{"compound": "cubic Ba3 Bi1 O1", "space_group": "Pm-3m", "method": "the bands' velocities (r²SCAN, with PBEsol's spin-orbit correction)", "ωp (r2SCAN + SOC correction, if any) [eV]": 3.32}